Calculated properties

InSbO2 (#194) by DFT-HSE06 => volume of the conventional unit cell (8 atoms) 126.7 Å³
Sn2Ge2CSi7 (Cm) by DFT-PBE => volume of the conventional unit cell 508.1 Å³, number of formula units Z 2, volume per atom 21.17 Å³
intermetallic TiTa6 (#148) by EAM (force field) => volume of the conventional unit cell (hexagonal axes, Z = 3) 377.5 Å³
BaBi2B4O10 (#14) by DFT-r2SCAN => volume of the conventional unit cell (68 atoms) 791.5 Å³
BST50 (BaSrTi2O6) (#38) by DFT (LDA) => volume of the conventional unit cell 237.0 Å³, number of atoms in the cell 20
Sr6RhAu (C2/m) by r2SCAN+rVV10 => volume of the conventional unit cell (16 atoms) 685.1 Å³, volume per atom 42.82 Å³
KGaO2 (Pna21) by DFT-r2SCAN => volume of the conventional unit cell 244.8 Å³, number of formula units Z 4
strontium stannate (SrSnO3) (#15) by DFT-r2SCAN => volume of the conventional unit cell (40 atoms) 608.4 Å³
lead diselenide (PbSe2) (#140) by DFT (LDA) => volume of the conventional unit cell (12 atoms) 311.4 Å³
Na2ScSbSe2S2 (#10) by DFT-HSE06 => volume of the conventional unit cell (8 atoms) 183.7 Å³
intermetallic Fe3CoPtNi (#156) by PET-OMat-S (machine-learned potential) => volume of the conventional unit cell 73.38 Å³, number of formula units Z 1, volume per atom 12.23 Å³
LiVN2 (Pna21) by DFT-r2SCAN => volume of the conventional unit cell (Z = 4) 179.0 Å³